Calculated properties

DFT-r2SCAN run on Ca₂La₂MgTi₃O₁₂ (space group P1, #1) finished: ΔE_f = -3.51 eV per atom